Calculated properties

At the rev-vdW-DF2 level, ZrNiAl (space group P63/mmc) shows a unit cell volume (6 atoms) of 94.85 Å³.
According to DFT (PBEsol), Ge3Si (space group P-3m1, No. 164) has a volume of the unit cell of 177.1 Å³ and a number of formula units Z of 2.
According to r²SCAN0, Cs2Cd3Te4 (space group Ibam, No. 72) has a unit cell volume of 1410 Å³ and a number of formula units Z of 4.
According to r2SCAN meta-GGA, CsTc(O2)2NCl (space group P212121, No. 19) has a cell volume V of 631.0 Å³, a number of formula units Z of 4 and a volume per atom of 19.72 Å³.
At the r²SCAN+rVV10 level, CsAgSeBr6 (space group P312, No. 149) shows a conventional cell volume of 341.5 Å³, a number of formula units Z of 1 and a volume per atom of 37.94 Å³.
At the PET-OMat-S (machine-learned potential) level, MgNi2In (space group P63/mmc) shows a unit cell volume (8 atoms) of 123.4 Å³.
At the r2SCAN meta-GGA level, Li2MgHgF6 (space group R3, No. 146) shows a volume of the conventional unit cell (hexagonal axes) of 332.2 Å³ and a number of formula units Z of 3.
According to r2SCAN meta-GGA, Co8Pt (space group P-31m) has a volume of the conventional unit cell of 102.9 Å³ and a number of atoms in the cell of 9.
At the r²SCAN+rVV10 level, Cu5Fe (space group Cmmm, No. 65) shows a volume of the unit cell of 138.2 Å³, a number of formula units Z of 2 and a volume per atom of 11.52 Å³.
According to DFT (PBEsol), α-NaN3 has a conventional cell volume of 115.3 Å³ and a number of formula units Z of 2.
At the r2SCAN meta-GGA level, Rb3NaSn (space group R-3m) shows a unit cell volume (hexagonal axes, Z = 3) of 895.1 Å³.
According to WC, Ta3WMo2 (space group P4/mmm, No. 123) has a unit cell volume (6 atoms) of 99.03 Å³.
At the r2SCAN meta-GGA level, TaNiPtZn (space group F-43m, No. 216) shows a unit cell volume of 230.1 Å³ and a number of atoms in the cell of 16.
According to PET-MAD-S 1.6 (machine-learned potential), WNb2 (space group P-1) has a unit cell volume (Z = 2) of 104.1 Å³ and a volume per atom of 17.35 Å³.
According to r2SCAN meta-GGA, Th2S3 (space group Pnma, No. 62) has a conventional cell volume (20 atoms) of 469.6 Å³.
At the mBEEF level, Sr2LaInTe4 (space group P2/m, No. 10) shows a conventional cell volume of 301.5 Å³, a number of atoms in the cell of 8 and a volume per atom of 37.69 Å³.
According to MACE-MPA-0 (machine-learned potential), HfGeO4 (space group I41/a) has a unit cell volume (24 atoms) of 253.2 Å³ and a volume per atom of 10.55 Å³.
According to r²SCAN+rVV10, BaPb2F6 (space group Immm) has a unit-cell volume (18 atoms) of 321.0 Å³.
At the r2SCAN meta-GGA level, Zn5InGe (space group P4/mmm) shows a unit-cell volume of 122.8 Å³ and a number of formula units Z of 1.
At the DFT (PBE) level, Ga3AlSb3As (space group Amm2) shows a unit cell volume (16 atoms) of 454.4 Å³.
According to DFT (PBEsol), Mg3TaTi2Os6 (space group Cmmm, No. 65) has a unit cell volume (Z = 2) of 356.6 Å³.
According to r2SCAN meta-GGA, Ag3PO4 (space group Pmn21, No. 31) has a volume of the unit cell of 225.1 Å³, a number of atoms in the cell of 16 and a volume per atom of 14.07 Å³.
According to DFT (PBE), Zr5CuPb3 (space group P63/mcm) has a unit cell volume of 398.0 Å³ and a number of formula units Z of 2.
At the PET-OMat-S (machine-learned potential) level, WRu3SiGe (space group I4/mmm, No. 139) shows a unit cell volume of 331.5 Å³ and a number of formula units Z of 4.